Simulation summary

Ca3MoO6 [R-3] / r²SCAN / volume of the unit cell (hexagonal axes, Z = 6): 827.4 Å³
KDP-type NH$_{6}$AsO$_{4}$ / MS2 / volume of the unit cell (Z = 4): 453.6 Å³
MoZnSn$_{4}$ [I4/mcm, No. 140] / r²SCAN / volume of the unit cell (24 atoms): 531.4 Å³
Mo$_{3}$NbC$_{3}$Si [Immm, No. 71] / r²SCAN / volume of the unit cell: 191.2 Å³ / number of formula units Z: 2 / volume per atom: 11.95 Å³
GaAl$_{4}$AsSb$_{4}$ [Cm, No. 8] / r²SCAN / volume of the unit cell: 559.5 Å³ / number of formula units Z: 2 / volume per atom: 27.98 Å³
Th$_{2}$Zn$_{2}$In [Cmmm, No. 65] / r²SCAN / volume of the unit cell: 242.8 Å³ / number of formula units Z: 2
Ni2ZrSn [Fm-3m] / vdW-DF-cx / volume of the unit cell (16 atoms): 243.0 Å³
ordered AlAs$_{0.8}$Sb$_{0.2}$ [R3m, No. 160] / PET-OMAD-S (machine-learned potential) / volume of the unit cell (hexagonal axes): 721.5 Å³ / number of atoms in the cell: 30 / volume per atom: 24.05 Å³
ordered WTe$_{1.75}$Se$_{0.25}$ [Cm, No. 8] / r2SCAN+rVV10 / volume of the unit cell (24 atoms): 605.5 Å³
BaCrPdAs$_{2}$ [I-4m2, No. 119] / r²SCAN / volume of the unit cell (Z = 2): 225.3 Å³ / volume per atom: 22.53 Å³
Cs$_{2}$Ge$_{2}$Cl$_{3}$Br$_{3}$ [Cm, No. 8] / LDA / volume of the unit cell: 591.3 Å³ / number of formula units Z: 2
Ba$_{2}$HfSTe$_{2}$Se [Immm, No. 71] / r²SCAN (remark: doubtful) / volume of the unit cell (Z = 2): 456.2 Å³
Sc$_{4}$IrPd$_{2}$Sn [R-3m, No. 166] / r²SCAN / volume of the unit cell (hexagonal axes): 448.3 Å³ / number of formula units Z: 3 / volume per atom: 18.68 Å³
Ag3PS4 [P-43m] / r²SCAN / volume of the unit cell: 174.4 Å³ / number of atoms in the cell: 8
RuCo2Si6 [I4/mmm] / RPBE / volume of the unit cell: 247.2 Å³ / number of formula units Z: 2
Rb$_{3}$AsS$_{3}$ [P2$_{1}$3, No. 198] / r2SCANh / volume of the unit cell: 938.0 Å³ / number of formula units Z: 4
SrZn$_{5}$ [P6/mmm, No. 191] / r²SCAN / volume of the unit cell: 109.1 Å³ / number of atoms in the cell: 6
α-Sn [Fd-3m] / LDA / volume of the unit cell (8 atoms): 263.7 Å³
Ba$_{2}$TaNO$_{3}$ [Cmcm, No. 63] / HSE06 / volume of the unit cell (Z = 4): 453.4 Å³
SnSi2CGe2 [Imm2] / GGA-PBEsol / volume of the unit cell (12 atoms): 229.5 Å³ / volume per atom: 19.12 Å³
Ti$_{3}$VZnAlC$_{2}$ [Cm, No. 8] / MACE-MPA-0 (machine-learned potential) / volume of the unit cell: 429.4 Å³ / number of formula units Z: 4
Ag$_{2}$LiAsTeSe$_{3}$ [P1, No. 1] / GGA-PBEsol / volume of the unit cell: 196.0 Å³ / number of formula units Z: 1 / volume per atom: 24.50 Å³
PbMn3SnO9 [Cc] / PBE+U / volume of the unit cell: 767.8 Å³ / number of formula units Z: 4
As$_{2}$Te$_{3}$ [C2/m, No. 12] / SevenNet-l3i5+D3(BJ) (machine-learned potential) / volume of the unit cell: 549.5 Å³ / number of atoms in the cell: 20 / volume per atom: 27.48 Å³
SrCaZn2 [Pmc21] / r²SCAN / volume of the unit cell: 231.9 Å³ / number of atoms in the cell: 8
LuSb2O4Br [P4/mmm, no. 123] / r²SCAN / volume of the unit cell (8 atoms): 128.2 Å³ / volume per atom: 16.02 Å³
Ag$_{5}$CuSn$_{2}$ [Pmm2, No. 25] / GGA-PBE / volume of the unit cell: 149.1 Å³ / number of formula units Z: 1 / volume per atom: 18.64 Å³
β-tin Ge [I41/amd] / GGA-PBEsol / volume of the unit cell: 73.29 Å³ / number of atoms in the cell: 4
orthorhombic TlI / r2SCANh / volume of the unit cell: 322.2 Å³ / number of atoms in the cell: 8
Sr2LaBiO6 [P21/c] / r²SCAN / volume of the unit cell (Z = 2): 317.8 Å³
TbPO$_{4}$ [I4$_{1}$/amd, No. 141] / r²SCAN / volume of the unit cell: 289.4 Å³ / number of atoms in the cell: 24
BaPbTa$_{2}$S$_{6}$ [P4/mmm, No. 123] / GGA-PBEsol / volume of the unit cell (Z = 1): 220.1 Å³